Computed values

tetragonal PbCdS$_{2}$ (space group #140) | SevenNet-0 (machine-learned potential) | unit cell volume: 375.2 Å³ | number of formula units Z: 4
trigonal InGaSeS (space group #164) | HSE06+D3 | cell volume (8 atoms): 196.2 Å³
orthorhombic AgNO$_{2}$ (space group #44) | r²SCAN | volume of the conventional unit cell (Z = 2): 106.3 Å³
AgYIn2I6 (space group R3) | SevenNet-l3i5 (machine-learned potential) | conventional cell volume (hexagonal axes): 1335 Å³ | number of atoms in the cell: 30 | volume per atom: 44.50 Å³